Computed values

Formula & Space group & System & Theory & Result \\
\hline
LiCrVCl6 & Pnn2 & - & DFT-PBE & D$_{calc}$ 2.80 g/cm3; decomposition energy (negative if stable) 22 meV/atom; cohesive energy (E$_{coh}$) 3.52 eV atom⁻¹ \\
tetragonal AlPS$_4$ (aluminum thiophosphate) & I$\bar{4}$, tetragonal & - & DFT-HSE06 & computed smallest direct band-gap energy E$_g$,dir 3.75 eV \\
trigonal Zn$_5$HgS$_6$ & P3m1, trigonal & with the lattice vectors of Cd$_5$HgS$_6$ & DFT-r2SCAN & electron band mass 0.13 m₀ \\
tetragonal Li$_3$RuO$_4$ & P4$_1$22, tetragonal & - & DFT-r2SCAN & D$_{calc}$ 4.36 g/cm3; decomposition energy (negative if stable) -23 meV/atom; cohesive energy (E$_{coh}$) 4.61 eV atom⁻¹ \\